Simulation summary

r2SCAN+rVV10 predicts that In5CuRh4 (space group P4/m) has a shear modulus of 49 GPa and a Young's modulus of 133 GPa. r²SCAN gives Si2Se (space group Pmmn) a shear modulus of 26 GPa and a Young's modulus of 62 GPa. r²SCAN gives Co2SbTe (space group P-6m2) a shear modulus of 51.6 GPa, a Young's modulus of 129 GPa, a Poisson ratio of 0.25, a density of 8.34 g/cm³, a hydrostatic bulk modulus of 86.8 GPa and a universal anisotropy index of 0.02. r²SCAN predicts that Rb2Sn(PO4)2 (space group P-3) has a shear modulus of 23.3 GPa, a Young's modulus of 60.0 GPa, a Poisson ratio of 0.29, a density of 3.79 g/cm³, a hydrostatic bulk modulus of 46.7 GPa and a universal anisotropy index of 1.0.